Computed values

Compound & Space group & Functional & Result \\
\hline
CoPt2Al4 & R-3m & r²SCAN & volume of the conventional unit cell (hexagonal axes) 307.7 Å³; number of formula units Z 3 \\
NaAgAs & Imm2 & r²SCAN & volume of the conventional unit cell (12 atoms) 243.5 Å³; volume per atom 20.29 Å³ \\
Pd13Au3 & Amm2 & r²SCAN & cell volume V 494.4 Å³; number of formula units Z 2 \\
cadmium aluminum oxide & R-3 & r²SCAN & cell volume V (hexagonal axes) 1685 Å³; number of formula units Z 18 \\
hydrogen arsenide & Ama2 & vdW-DF3-opt2 & unit-cell volume (Z = 4) 245.4 Å³ \\
La5Te3 & P63/mcm & r²SCAN+rVV10 & unit cell volume (16 atoms) 513.9 Å³ \\
Rb3MnF7 & P4/mbm & PBE+U & unit-cell volume 404.1 Å³; number of atoms in the cell 22 \\
Ge3Sn6C & R3m & PET-OMAD-S (machine-learned potential) & unit cell volume (hexagonal axes, 30 atoms) 809.0 Å³ \\
CaH4Se2Br2 & C2/m & B3LYP & conventional cell volume (18 atoms) 504.8 Å³ \\
ThH2Br2 & P-4m2 & optB86b-vdW & unit cell volume 116.4 Å³; number of formula units Z 1; volume per atom 23.28 Å³ \\
Au2GeP3 & Pc & r²SCAN & volume of the conventional unit cell 232.0 Å³; number of atoms in the cell 12 \\
V3Mn6AlSi2 & Immm & r²SCAN & unit cell volume 320.4 Å³; number of atoms in the cell 24 \\
ordered Ta0.5Nb0.5N & Imm2 & GGA-PBE & volume of the unit cell (8 atoms) 87.57 Å³ \\
ZnAlON & Pmn2_1 & r²SCAN & cell volume (8 atoms) 87.92 Å³; volume per atom 10.99 Å³ \\
Ta2Zr4CN5 & P3m1 & r²SCAN & volume of the unit cell (12 atoms) 145.6 Å³ \\
Na2PtH4 & I4/mmm & PBE0 & cell volume V 184.2 Å³; number of atoms in the cell 14 \\